Calculated properties

r2SCAN run on TiRu7O16 (Immm), neutral missing oxygen atom (v_{O}), Wyckoff position 4e at (0.31, 0, 0), O-rich limit finished: formation energy of the unrelaxed defect = 4.06 eV, net moment change = 1.1 μB
r2SCAN run on AgPS3 (C2/m), neutral missing sulfur atom (v_{S}), S-rich chemical potentials, position 4i, (x, y, z) = (0.32, 0, 0.95) finished: formation energy of the unrelaxed defect = 1.39 eV, net moment change = 0.0 μB
r2SCAN run on MnFe3Co4 (Im-3m), neutral Mn vacancy, Mn-rich (remark: ends as Co on Mn's site beside a vacancy of Co) finished: formation energy of the unrelaxed defect = 3.68 eV, net moment change = -1.7 μB
r2SCAN+rVV10 run on UNBr (P4/nmm), neutral missing nitrogen atom (v_{N}), nitrogen-rich environment finished: formation energy of the unrelaxed defect = 4.35 eV
r2SCAN+rVV10 run on ZnIn2SnAs4 (I-42m), neutral As vacancy, As-rich finished: formation energy of the unrelaxed defect = 2.71 eV
r2SCAN run on Fe2AlB2 MAB phase, neutral missing aluminum atom (v_{Al}), aluminum-rich environment finished: formation energy of the unrelaxed defect = 2.97 eV
r2SCAN+rVV10 run on K4HgAs2 (R-3m), neutral missing potassium atom (v_{K}), 6c site (0, 0, 0.39), under K-rich conditions finished: formation energy of the unrelaxed defect = 2.20 eV, net moment change = 0.9 μB
r2SCAN run on Ru7IrO16 (Immm), neutral missing ruthenium atom (v_{Ru}), 2a position, fractional coordinates 0, 0, 0, ruthenium-rich environment finished: formation energy of the unrelaxed defect = 6.00 eV, net moment change = 1.7 μB
r2SCAN run on Sc3IrC4 (Immm), neutral missing scandium atom (v_{Sc}), 2a position, fractional coordinates 0, 0, 0, scandium-rich environment finished: formation energy of the unrelaxed defect = 4.46 eV, net moment change = 0.0 μB
r2SCAN+rVV10 run on Te2SO7 (Pmn2_1), neutral missing oxygen atom (v_{O}), O-rich growth, Wyckoff site 4b at x = 0.14, y = 0.48, z = 0.64 finished: formation energy of the unrelaxed defect = 3.03 eV, net moment change = 0.0 μB
r2SCAN+rVV10 run on Ta2W2O11 (R-3m), neutral O vacancy, site 6c at 0 0 0.32, O-rich finished: formation energy of the unrelaxed defect = 5.57 eV, net moment change = 0.0 μB
r2SCAN run on D8₈ Mn5Si3, neutral missing silicon atom (v_{Si}), silicon-rich environment finished: formation energy of the unrelaxed defect = 2.80 eV, net moment change = 1.9 μB
r2SCAN run on Tb2RuB6 (Pbam), neutral missing ruthenium atom (v_{Ru}), ruthenium-rich environment finished: formation energy of the unrelaxed defect = 3.82 eV, change in the non-4f part of the net moment = 0.0 μB
r2SCAN run on Sr3Al3TaSi2O14 (P321), neutral missing oxygen atom (v_{O}), under O-rich growth conditions, lattice site 2d (1/3, 2/3, 0.79) finished: formation energy of the unrelaxed defect = 6.18 eV, net moment change = 0.0 μB